Calculated properties

TiNbTaC3 [Imm2, No. 44] by SevenNet-l3i5 (machine-learned potential) → unit cell volume (Z = 2) 131.6 Å³
Cs8LaSm7Ge8Se32 [P1, No. 1] by HSEsol → cell volume V (Z = 1) 1739 Å³
BiSbB6O12 [P2, No. 3] by r2SCANh → unit-cell volume (20 atoms) 222.4 Å³
Nb3CN2 [Amm2, No. 38] by optB86b-vdW → unit cell volume (Z = 2) 142.6 Å³
KTlFeCl5 [C2/c] by r2SCAN+U+rVV10 → unit cell volume (32 atoms) 934.4 Å³, volume per atom 29.20 Å³
CuAu-ordered GaInP2 by GFN1-xTB (tight binding) → volume of the unit cell 96.25 Å³, number of formula units Z 1, volume per atom 24.06 Å³
InAlO3 [Pm-3m, No. 221] by SevenNet-l3i5 (machine-learned potential) → unit cell volume (5 atoms) 51.33 Å³
tetragonal silicon disulfide [I-42d, No. 122] by r2SCAN → volume of the conventional unit cell 268.3 Å³, number of atoms in the cell 12
Rh2Ga9 [P21/c, No. 14] by r2SCAN → conventional cell volume (Z = 2) 359.0 Å³, volume per atom 16.32 Å³
NaHg2OsO4 [I-4m2] by r2SCAN+rVV10 → unit cell volume 358.6 Å³, number of formula units Z 2
Y5Sc3C2N2S4 [Cm, No. 8] by r2SCAN → volume of the unit cell 545.9 Å³, number of atoms in the cell 32
AgInGeSe2S2 [C2, No. 5] by r2SCAN → volume of the unit cell 369.9 Å³, number of formula units Z 2, volume per atom 26.42 Å³
Mo2Zn2C [P63/mmc, No. 194] by r2SCAN+rVV10+SOC → conventional cell volume 142.8 Å³, number of formula units Z 2
IrCo2Ni [I4/mmm, No. 139] by PET-OMat-S (machine-learned potential) → unit-cell volume (8 atoms) 94.11 Å³
BiSb7O12 [P1, No. 1] by SevenNet-l3i5+D3(BJ) (machine-learned potential) → volume of the conventional unit cell 318.3 Å³, number of formula units Z 1
beta-MnAu by PET-OMat-S (machine-learned potential) → unit cell volume (Z = 1) 33.13 Å³
Pd3Pb [R-3m] by r2SCAN → cell volume V (hexagonal axes, 12 atoms) 203.4 Å³, volume per atom 16.95 Å³
B2 BePd [Pm-3m] by PBE → volume of the unit cell (2 atoms) 22.68 Å³
K4BeAs2 [R-3m, No. 166] by r2SCAN → unit-cell volume (hexagonal axes, 21 atoms) 720.7 Å³
ordered Al0.5In0.5 [P4/mmm, No. 123] by rSCAN → cell volume (2 atoms) 42.89 Å³
MgHg4S3Te2 [I-4m2, No. 119] by r2SCAN → unit-cell volume (20 atoms) 584.3 Å³, volume per atom 29.22 Å³
zinc-blende HgSe [F-43m] by r2SCAN → cell volume (Z = 4) 236.4 Å³
IrPt4 [I4/m] by HSE06 → volume of the unit cell 148.8 Å³, number of atoms in the cell 10
TiMoN [I-4m2, No. 119] by PET-MAD-S 1.6 (machine-learned potential) → cell volume V (Z = 4) 143.6 Å³